trigonal NaTl3(SeO3)2 (P-3m1, no. 164) | r2SCAN+rVV10 | net moment 0.00 μB/formula unit
orthorhombic silver copper tantalum selenide (AgCu2TaSe4) (Pma2, no. 28) | DFT (r2SCAN) | net moment 0.00 μB/formula unit
Lu2Ag2CdSe5 (C2/m) | r2SCAN+rVV10 | net moment 0.00 μB/formula unit
ilmenite NiTiO3 (R-3) | WC (remark: not the ground state) | net moment 2.0 μB/formula unit
AlS (R3m) | rev-vdW-DF2 | net moment 0.00 μB/formula unit
tetragonal ZrAu2 intermetallic (I4/mmm, no. 139) | DFT (r2SCAN) | net moment 0.30 μB/formula unit
tetragonal Ca15AgGe16N32 (I-4, no. 82) | DFT (r2SCAN) | net moment 0.00 μB/formula unit
orthorhombic beryllium tungsten nitride (BeWN2) (Pnnm, no. 58) | DFT (r2SCAN) | net moment 0.00 μB/formula unit